1. ZrMn11B (space group P1): r²SCAN electrons per atom (filled shells, Zr 4d) 3.2, band centre from the Fermi level (filled shells, Zr 4d) -1.99 eV, electrons per atom (filled shells, Mn 3d) 5.6, band centre from the Fermi level (filled shells, Mn 3d) -3.20 eV, electrons per atom (filled shells, B 2p) 3.0, band centre from the Fermi level (filled shells, B 2p) -3.46 eV
2. thiospinel CuIr2S4 (space group Fd-3m), wavelength: 633, thickness: 10: r2SCAN+rVV10, for the best-conducting or the mean polarisation energy of the lowest plasmon for the best-conducting or the mean polarisation 1.04 eV
3. Au1 Br6 Ta1 (space group R-3): r²SCAN density 6.142 g/cm³, mean distance to the nearest neighbour 2.565 Å, lattice constant a 6.636 Å, lattice constant c 18.23 Å, mean distance from the Br site to its first shell of neighbours 2.527 Å
4. Au1 Ba2 Sn2 (space group C2/m): r²SCAN volume 34.8 Å³ per atom
5. a-Si2N2O, Mn dopant on a Si site (Mn_Si), site-averaged: r²SCAN (remark: the same calculation in HSE06 failed its lab check in oxides; a learned potential made the glass) transition level above valence band (+1/0) 0.10 eV, transition level above valence band (0/-1) 1.36 eV, transition level above valence band (-1/-2) 2.92 eV
6. In1 Ni2 O6 Sb1 (space group R3): r2SCAN+U hole mass (in the ab plane) 7.3 m_e, hole mass (along c) 9.3 m_e
7. Nb2 Pt1 Ta5 (space group C2/m): r²SCAN bulk modulus 208 GPa
8. Co3GaN (space group Pm-3m): r²SCAN formation energy -0.08 eV per atom
9. Ge3 Pt1 S4 Se2 Te2 (space group P1): rVV10 formation energy -0.20 eV per atom
10. Cu1 Dy1 Sn1 (space group P63/mmc): HSE06 undoped conductivity over relaxation time (a, 300 K) 280 ×10¹⁸ per Ω m s, undoped conductivity over relaxation time (a, 600 K) 280 ×10¹⁸ per Ω m s, undoped conductivity over relaxation time (a, 900 K) 280 ×10¹⁸ per Ω m s, undoped conductivity over relaxation time (c, 300 K) 120 ×10¹⁸ per Ω m s, undoped conductivity over relaxation time (c, 600 K) 120 ×10¹⁸ per Ω m s, undoped conductivity over relaxation time (c, 900 K) 120 ×10¹⁸ per Ω m s
11. Ca2 Ga7 Ir1 (space group P-4m2): r²SCAN mean Bader charge (Ca) 1.39 e, mean Bader charge (Ir) -1.29 e, mean Bader charge (Ga) -0.21 e
12. cubic BaTiO3 (space group Pm-3m), gap: HSE06, wavelength: 589, thickness: 500: r2SCAN with independent particles and HSE06's gap, where absorption reaches 1 per μm (remark: by direct transitions alone, 0.08 eV above the indirect gap) photon energy at which absorption reaches 1 per μm 3.34 eV
13. Cs1 I2 In1 (space group R-3m): LDA volume 45.1 Å³ per atom
14. Ba1 Cd1 Cl6 Mg1 (space group P-31c): r2SCAN+rVV10 shifted to the HSE06 gap refractive index at long wavelengths 1.71, electronic permittivity 2.93, refractive index at 589 nm 1.74, birefringence at long wavelengths 0.008, birefringence at 589 nm 0.008, Abbe number 44
15. Br1 Cl5 Rb2 Sn1 (space group I4mm): r2SCAN+rVV10 mean Bader basin volume (Rb) 27.9 Å³, mean Bader basin volume (Sn) 12.6 Å³, mean Bader basin volume (Br) 34.9 Å³, mean Bader basin volume (Cl) 31.3 Å³
16. Hf1 Mo5 (space group Cmmm): r²SCAN colour CIELAB (L*) 82, colour CIELAB (a*) -1, colour CIELAB (b*) 2, colour CIELAB (C*) 2
17. Ba1 Sn2 (space group P-3m1): r²SCAN permittivity at 633 nm (ε1) 12, permittivity at 633 nm (ε2) 19
18. Hf3Si (space group Pm-3n): r²SCAN states at Fermi level with spin-orbit coupling 1.10 per eV per atom, cohesive energy with spin-orbit coupling 5.92 eV/atom
19. In2 Mg3 S6 (space group P3m1): HSE06 calculated least direct gap 2.35 eV, calculated band gap with spin-orbit coupling 2.15 eV
20. Ga8 Ir3 Tm3 (space group Immm): r²SCAN mean interband ε2 from 800 to 2500 nm 31
21. C2 Nb1 Zr1 (space group P-3m1): HSE06 elastic constant C33 541.0 GPa, elastic constant C44 229.1 GPa, Poisson's ratio (Hill average) 0.197, longitudinal speed of sound in a polycrystal 8.851 km/s, transverse speed of sound in a polycrystal 5.440 km/s, elastic Debye temperature 782.7 K
22. BaNi(SeO3)2 (space group Pnma): r2SCAN+U shifted to the HSE06 gap onset of direct absorption at 1 per μm 5.28 eV, calculated onset above band gap 0.16 eV, onset of direct absorption at 10 per μm 5.66 eV, direct absorption at 589 nm 0.00 per μm, efficiency of an ideal solar cell 0.5 μm thick by direct absorption 0.0 %
23. IrAsS4 (space group C2/m): HSE06+SOC undoped Seebeck coefficient with scattering by density of states (600 K) -760 μV/K, undoped Seebeck coefficient with scattering by density of states (900 K) -503 μV/K
24. Ge2 Th1 (space group Cmcm): r²SCAN states at the Fermi level 0.33 per eV per atom
25. Cr3Si-type V3Ni, -1% uniaxial deformation along [111]: SG4 calculated band gap 0.00 eV [measured: unstrained V3Ni (A15, Pm-3n): band gap = 0 eV (a metal, no gap)]
26. Cs1 F5 H4 (space group I41/a): r²SCAN hole mass (in the ab plane) 27 m_e
27. C1 N2 Ti3 (space group Cm): HSE06 calculated band gap 0.00 eV
28. Rh1 S8 V4 (space group P-1): r²SCAN mean Bader basin volume (Rh) 14.1 Å³, mean Bader basin volume (V) 9.1 Å³, mean Bader basin volume (S) 21.4 Å³
29. Ag1 Cr4 In1 Se8 (space group F-43m): r²SCAN mean phonon frequency 169 cm-1, Debye temperature of the mean phonon frequency 324 K, widest phonon gap 16 cm-1, zero point energy 31.4 meV/atom, isochoric specific heat at 298 K 0.309 J/(g K)
30. Cd1 F6 Na1 Rb1 (space group P312), +3% shear, axes [11-20] and [0001]: r²SCAN density of states within about 0.2 eV of the Fermi level 1.218 states/eV per atom, energy relative to the unstrained cell 0.595 meV/atom, shear stress 0.329 GPa
31. Br1 Cl1 Mg1 (space group C2/m): r2SCAN+rVV10 hole density of states mass 6.2 m_e, effective density of valence states at 300 K 3.8e+20 per cm³, distance to the next valence band 0.00 eV
32. YAg5 (space group F-43m): r²SCAN volume 19.4 Å³ per atom